DFT results

| Crystal | Space group | Functional | Remark | Result |
|---|---|---|---|---|
| defect chalcopyrite MnGa₂S₄ | - | r2SCANh | - | magnetic moment 0.00 μB per formula unit |
| TcCl6 | P-31m | r2SCAN+rVV10 | another spin order may be lower | magnetic moment 1.00 μB per formula unit |
| cubic double perovskite Ba₂BiTaO₆ | - | r²SCAN | - | magnetic moment 0.00 μB/formula unit |
| Y2SiTe | I41/amd | r²SCAN | - | total spin moment 0.00 μB/formula unit |
| Li2HgMnCl6 | R3 | r2SCAN+U | - | total spin moment 0.00 μB/formula unit |
| Cr₄Si₂O₇Br₂ | Pc | r2SCAN+U | - | total spin moment 0.00 μB/formula unit |
| Ca₂BiVO₆ | Cmc2₁ | r²SCAN | - | magnetic moment 0.00 μB per formula unit |
| KCaVO₄ | Cmcm | HSE06 | - | net moment per formula unit 0.00 μB |
| BaAcAl₆ | Pmma | r²SCAN | - | magnetic moment 0.00 μB per formula unit |
| Tl₃PbInTe₃ | Fmm2 | r2SCAN+rVV10 | - | net moment 0.00 μB/formula unit |
| KNa₂H₃ | C2/m | r2SCAN+rVV10 | - | magnetic moment 0.00 μB/formula unit |
| CsLi₄Cl₅ | P2/m | GGA-PBE | - | net magnetic moment 0.00 μB per formula unit |
| Na₂VO₂F | C2/m | r2SCAN+U | the magnetic order is undecided | magnetic moment 0.00 μB per formula unit |
| BiScS₃ | R3c | r2SCAN+rVV10 | - | total magnetic moment per formula unit 0.00 Bohr magnetons |
| PbIn2S4 | Cmcm | r²SCAN | - | total spin moment 0.00 μB per formula unit |
| 1T-VTe2 | P-3m1 | r²SCAN | other calculations of this phase find no net moment | net moment per formula unit 1.29 μB |